First-principles data

Within r²SCAN+rVV10 with HSE06 band edges, a S antisite on the Ga site in indium gallium sulfide InGaS3 (#36) (in the growth limit that most favours this defect) is found to have a formation energy at the VBM for charge state -3 of 8.69 eV.
Within r²SCAN with HSE06 band edges, an Al-for-Si substitution in Si2(CN2)N2 (#41) (at the chemical potentials of the host's decomposition phases) (remark: further charges may be stable) is found to have a formation energy at the VBM for charge state 0 of 1.40 eV and a formation energy at the VBM for charge state -1 of 2.75 eV.
A Se-for-Br substitution in ThNBr (thorium nitride bromide) (#129) (in the growth limit that most favours this defect) was studied in r²SCAN+rVV10 with HSE06 band edges (remark: further charges may be stable), where its formation energy at the VBM for charge state +1 equals 1.37 eV, its formation energy at the VBM for charge state 0 equals 1.26 eV and its formation energy at the VBM for charge state -1 equals 2.09 eV.
Within r²SCAN with HSE06 band edges, Zr on Sr's site in SrZr4(PO4)6 (R-3) (in the growth that favours it most) is found to have a formation energy at the VBM for charge state +2 of -3.94 eV, a formation energy at the VBM for charge state +1 of -0.47 eV, a formation energy at the VBM for charge state 0 of 3.81 eV and a formation energy at the VBM for charge state -1 of 9.68 eV.